At the HSE06 level, Co2SbAsO2 (P21) shows a conventional cell volume of 149.8 Å³ and a number of formula units Z of 2.